{"compound": "SnVS3", "space_group": "Pnma", "method": "r2SCAN+rVV10", "principal EFG component Vzz at the Sn site [×10²¹ V/m²]": 7.26, "quadrupole asymmetry parameter for tin": 0.93, "principal EFG component Vzz at the V site [×10²¹ V/m²]": 2.43, "quadrupole asymmetry parameter for vanadium": 0.29, "V quadrupolar coupling constant CQ (absolute value) [MHz]": 3.06, "highest V NQR frequency [MHz]": 0.650}
{"compound": "cesium metavanadate", "space_group": "Pbcm", "method": "r²SCAN", "electronic part of the relative permittivity (εel)": 3.08, "lattice contribution to the static dielectric constant": 4.20, "index of refraction": 1.76, "optical anisotropy Δn": 0.089, "below-gap reflectance": 0.075, "electronic polarizability [Å³ per formula unit]": 9.50}
{"compound": "NdYNBr3", "space_group": "C2/m", "method": "r2SCAN+rVV10", "E_form [eV per atom]": -2.12}
{"compound": "Sc2O3(100) [Ia-3] with a LaTe(100) [Fm-3m] overlayer", "method": "r2SCAN+rVV10", "shortest interfacial contact distance [Å]": 2.28, "interfacial dipole shift [eV]": 1.94}
{"compound": "Rb2UPuSe4", "space_group": "P2/m", "method": "r2SCAN+rVV10", "size of the spin moment per uranium atom with spin-orbit interaction included [μB]": 2.44, "size of the spin moment per plutonium atom with spin-orbit interaction included [μB]": 4.79, "total ms (with SOC) [μB per formula unit]": 7.75}
{"compound": "Ba2LaTaO6", "space_group": "C2/m", "method": "r2SCAN+D3(BJ)", "remark": "without LO-TO splitting", "top zone-centre optical mode [cm⁻¹]": 791}
{"compound": "β-gallium oxide", "space_group": "C2/m", "system": "P replacing Ga, Wyckoff 4i, at 0.09 0 0.29 in direct coordinates", "method": "r2SCAN with HSE06 band edges", "remark": "further charges may be stable", "(2+/+) charge transition level above the VBM [eV]": 4.06, "(2+/+) charge transition level below the CBM [eV]": 0.12, "donor ionization energy (+/0) [eV]": 0.03}
{"compound": "ordered Cd0.6Mg0.4Se", "space_group": "Imm2", "method": "mBEEF", "remark": "doubtful: it includes the strain energy of another functional's geometry", "E_form [eV per atom]": -0.98}
{"compound": "LaCuO3", "space_group": "C2/m", "method": "r2SCAN+U", "E_form [eV per atom]": -2.13}
{"compound": "PbSe2", "space_group": "P-3m1", "method": "HSE06+D3", "mean atomic volume [Å³/atom]": 24.5}
{"compound": "BaCu2O2", "space_group": "I4_1/amd", "system": "electron carriers", "method": "HSE06 + spin-orbit coupling", "thermopower at 900 K for a doping level of 1e+18 cm⁻³ [μV K⁻¹]": -525, "thermopower at 900 K for a doping level of 1e+19 cm⁻³ [μV K⁻¹]": -329, "thermopower at 900 K for a doping level of 1e+20 cm⁻³ [μV K⁻¹]": -149}
{"compound": "CaAg4Al8Si", "space_group": "P4mm", "method": "r²SCAN", "unscreened plasma frequency [eV]": 4.76, "r.m.s. Fermi speed [×10⁵ m/s]": 7.67, "ρ0λ product [×10⁻¹⁶ Ω m²]": 17.9, "minimum plasma frequency [eV]": 2.84, "maximum plasma energy ħω_p [eV]": 5.48, "ρλ along the most favorable axis [×10⁻¹⁶ Ω m²]": 14.1}